Within PBEsol, VCrP8 [C2] (on the lattice of TiCrP8) is found to have a computed Eg of 0.00 eV.